First-principles data

| crystal | space group | theory | result |
|---|---|---|---|
| Ac2O5C | #63 | r2SCAN shifted to the HSE06 gap | refractive index at long wavelengths 1.82; electronic permittivity 3.32; refractive index at 589 nm 1.85; birefringence at long wavelengths 0.073; birefringence at 589 nm 0.077; Abbe number 50 |
| Cs2FeMoS4 | Fddd | r2SCAN+rVV10 shifted to the HSE06 gap | refractive index at long wavelengths 2.35; electronic permittivity 5.53; refractive index at 589 nm 2.15; birefringence at long wavelengths 0.484; birefringence at 589 nm 0.077; onset of direct absorption at 1 per μm 1.11 eV |